We ran DFT-r2SCAN on Na3LiMo2O8 in C2/c and found that its volume of the unit cell is 728.6 Å³ and its number of formula units Z is 4.